DFT results

r²SCAN predicts that a neutral vacancy on the N sublattice in orthorhombic SrSi6N8 [Imm2, no. 44] (site 4c at 0.21 0 0.56, N-rich) has a formation energy of 4.58 eV.
r²SCAN gives tetragonal BaZnSn3 [I4mm, no. 107] a unscreened plasma energy of free electrons of 5.71 eV, a least unscreened plasma energy over polarisations of 2.09 eV, a lowest plasmon of 11.33 eV, a sunlight absorbed by an opaque piece of 38 %, a daylight through a 10 nm film of 17 % and a width of hyperbolic range of 0.63 eV.
r²SCAN predicts that tetragonal Ta2NbB2 [P4/mbm, no. 127] has a permittivity at 633 nm (ε1) of 2.9 and a permittivity at 633 nm (ε2) of 23.
HSE06+SOC gives negative charge carriers (e⁻) in hexagonal ordered W0.75Mo0.25Se2 [P-6m2, no. 187] a Seebeck coefficient at 600 K (doping 1e+18 per cm³) of -643 μV/K, a Seebeck coefficient at 600 K (doping 1e+19 per cm³) of -446 μV/K, a Seebeck coefficient at 600 K (doping 1e+20 per cm³) of -254 μV/K and a Seebeck coefficient at 600 K (doping 1e+21 per cm³) of -96 μV/K.
HSE06+BSE predicts that hexagonal lithium peroxide [P6_3/mmc, no. 194] has a binding energy of the lowest direct exciton of 2.566 eV and an energy of the lowest bright exciton of 3.897 eV.
r²SCAN+rVV10 shifted to the HSE06 gap gives triclinic C13H9Fe2NO6S [P-1, no. 2] a refractive index at long wavelengths of 1.93, an electronic permittivity of 3.71, a refractive index at 589 nm of 2.02, a birefringence at long wavelengths of 0.163, a birefringence at 589 nm of 0.230 and a Abbe number of 12.
r²SCAN gives monoclinic MgTi3N4 [C2/m, no. 12] a density of 4.87 g/cm³, an energy above competing phases of -2 meV/atom, a cohesive energy of 6.13 eV/atom and a states at Fermi level of 0.30 per eV per atom.
r²SCAN gives orthorhombic TaBeZn [Imma, no. 74] a volume of 13.0 Å³ per atom.
LDA predicts that tetragonal Sc2RhAu [P4/mmm, no. 123] has a formation energy of -0.91 eV per atom.
r²SCAN predicts that tetragonal SmPtSi [I4_1md, no. 109] has an elastic constant (C11) of 178 GPa, an elastic constant (C12) of 82.3 GPa, an elastic constant (C13) of 107 GPa, an elastic constant (C33) of 220 GPa, an elastic constant (C44) of 40.1 GPa and an elastic constant (C66) of 48.6 GPa.
r²SCAN with HSE06 band edges gives Al on Ge's site in Ge(SeO3)2 [Pa-3] (in the growth that favours it most) a formation energy with Fermi level at valence band top (charge +1) of 1.17 eV, a formation energy with Fermi level at valence band top (charge 0) of 1.33 eV and a formation energy with Fermi level at valence band top (charge -1) of 2.63 eV.
r²SCAN+rVV10 predicts that a film of Rh(001) on Ga2O3(100) (β-gallia structure) (remark: this method failed a lab check: a work of adhesion's change between two substrates) has a work of separation of 1.27 J/m², a work of adhesion (at most twice the metal's surface energy) of 1.27 J/m² and a contact angle of 126 degrees.
r²SCAN gives cubic AcH2 (actinium dihydride) [Fm-3m, no. 225] a nearest neighbours (Ac–H) of 2.56 Å.
r²SCAN gives VNi12Ge3 [P4/mmm] an absorption of a small sphere in water (400 to 700 nm) of 13 μm²/μm³ and an absorption of a small sphere in water (700 to 1350 nm) of 2.3 μm²/μm³.
HSE06 gives triclinic C12H13N3 [P-1, no. 2] a calculated band gap of 3.19 eV.
r²SCAN+rVV10 gives GaSiAsSe [P3m1] (at 600 K) a lattice thermal conductivity (a) of 17 W/(m K), a lattice thermal conductivity (b) of 17 W/(m K) and a lattice thermal conductivity (c) of 1.1 W/(m K).